Calculated properties

CuSrO2 (space group Cmmm) by r2SCAN+D3(BJ)-ATM => cell volume V 104.2 Å³, number of atoms in the cell 8
PbCuSr2Te4 (space group P2/m) by optPBE-vdW => volume of the conventional unit cell 276.9 Å³, number of formula units Z 1
PbSe (space group C2/m) by rev-vdW-DF2 => conventional cell volume 264.4 Å³, number of atoms in the cell 8
TaSiC2 (space group P3m1) by PET-OMat-S (machine-learned potential) => unit cell volume 148.5 Å³, number of atoms in the cell 12
MgSb2O6 (space group P-421m) by SCAN => cell volume (Z = 2) 206.3 Å³, volume per atom 11.46 Å³
Nb10MoWSn4 (space group I-42m) by PBEsol => cell volume 569.3 Å³, number of formula units Z 2
SrHfTa2O8 (space group Cm) by SevenNet-0+D3(BJ) (machine-learned potential) => cell volume V 333.7 Å³, number of atoms in the cell 24, volume per atom 13.91 Å³
1T-HfTe2 (space group P-3m1) by LDA => cell volume V 82.14 Å³, number of formula units Z 1
GaS2 (space group R3m) by rev-vdW-DF2 => unit cell volume (hexagonal axes) 216.9 Å³, number of atoms in the cell 9, volume per atom 24.10 Å³
Rh5B4 (space group P63/mmc) by PBEsol => unit cell volume 191.0 Å³, number of formula units Z 2
SnIn2Pt3 (space group P6/mmm) by r2SCAN => unit cell volume (Z = 1) 123.7 Å³
SrAgCu2Sb2 (space group P-3m1) by PBEsol => volume of the conventional unit cell (Z = 1) 128.0 Å³, volume per atom 21.33 Å³
ZnGa2As2 (space group Pm) by r2SCAN+rVV10 => unit cell volume (80 atoms) 1674 Å³, volume per atom 20.92 Å³
WNbKO6 (space group P2) by r2SCAN => unit cell volume 608.9 Å³, number of formula units Z 5, volume per atom 13.53 Å³
MgSn2O5 (space group Cmcm) by PBEsol => cell volume V 419.4 Å³, number of formula units Z 4
YHBr2 (space group P63/mmc) by PET-OMAD-S+D3(BJ) (machine-learned potential) => cell volume V 163.3 Å³, number of formula units Z 2, volume per atom 20.41 Å³